Computed values

Ba3FeN3 (P63/m), (0001) surface, ending in Ba3FeN3 over Ba3FeN3 | r²SCAN | μ_loc (topmost Fe atoms): 1.48 μB
Rh2ZrAl (I4/mmm) | r²SCAN | intensity reflection coefficient at 450 nm: 39 % | intensity reflection coefficient at 550 nm: 45 % | intensity reflection coefficient at 633 nm: 48 % | intensity reflection coefficient at 650 nm: 50 %
Br6 Ca1 In1 Nd1 (P-31c, trigonal) | r²SCAN+rVV10 | electron density-of-states effective mass: 3.2 m_0 | N_c at 300 K: 1.5e+20 cm^-3 | gap to the next-higher conduction band: 0.00 eV | effective mass of holes: 0.81 m_0 | valence band DOS mass: 0.77 m_0 | valence band effective density of states N_v at 300 K: 1.7e+19 cm^-3
C6H7BrO4 (P-1) | HSE | calculated minimum direct band gap: 5.75 eV | calculated E_gap with SO coupling: 5.67 eV
Se7 Ta4 Te1 (P3m1, trigonal) | HSEsol | density of electronic states g(E) within roughly 0.4 eV on either side of the Fermi level: 0.420 states/eV per atom
N1 V3 Zn2 (P4132, cubic), conduction electrons | r²SCAN + spin-orbit coupling (remark: The undoped crystal's own electrons and holes change the coefficient by 10 μV/K or more up to 10²¹ per cm³ at 300 K, up to 10²¹ at 600 K and up to 10²¹ at 900 K, and the second set's often at heavier doping and lower temperature too. Those values, of which some even have their sign reversed, hang on the overlap, and on giving electrons and holes the same relaxation time. r2SCAN can close a real gap. HSE06 gives these bands no gap) | maximum PF/τ at 300 K: 8.6 ×10¹⁰ W/(m K² s) | maximum PF/τ at 600 K: 6.6 ×10¹⁰ W/(m K² s) | maximum PF/τ at 900 K: 0.97 ×10¹⁰ W/(m K² s)
hexagonal YCuO2(11-20) with a tetragonal TiAlN2(001) [rock salt (100)] overlayer | r²SCAN+rVV10 with HSE06 band edges (remark: this method failed a lab check: a barrier's change between two metals on one substrate) | n-SBH: 1.19 eV | p-SBH: 2.73 eV
S1 Zn1 (P3m1, trigonal), at a temperature of 300 K | r²SCAN | cubic anharmonic force as a percentage of the harmonic force at classical thermal displacements: 20 | percent of heat-carrying phonon scattering due to four-phonon processes: 18 | tunnelling contribution as a percentage of thermal conductivity: 2
C38-type MnAlGe | HSEsol (remark: doubtful; without LO-TO splitting) | maximum zone-center phonon frequency (no LO-TO splitting): 334 cm^-1
scheelite-type NaIO4, at a temperature of 300 K | r²SCAN | lattice contribution to the thermal conductivity: 1.2 W/(m K) | isotope-pure lattice thermal conductivity (LTC): 1.2 W/(m K) | lattice thermal conductivity at a crystallite size of 100 nm: 1.1 W/(m K) | lattice thermal diffusivity α_L: 0.53 mm²/s | volumetric heat capacity at constant volume: 2.31 MJ/(m³ K) | mode-heat-capacity-weighted average anharmonic linewidth as a percentage of frequency: 5.1
Cr3 Li3 Ni1 S8 (R-3m, rhombohedral) | r²SCAN | separation of the two highest valence bands in the VBM spin channel: 0.00 eV
F3 Li3 Mo1 O3 (R3, rhombohedral), (0001) in-plane biaxial strain of +2%, no out-of-plane cell relaxation | PBEsol+DMFT | maximum PM-phase persistent d-shell moment: 0.000 μB | maximum instantaneous local moment of a d shell: 1.539 μB